Calculated properties

r2SCAN meta-GGA predicts that the (001) facet of monoclinic NaO4I (space group C2/c, monoclinic) (11.7-Å-thick slab) has a specific surface energy of 0.25 J/m2.

r2SCAN meta-GGA predicts that the (001) surface of Y2Ni4AlSi3 (space group P-4m2) (no spin) has a specific surface energy of 2.03 J/m2.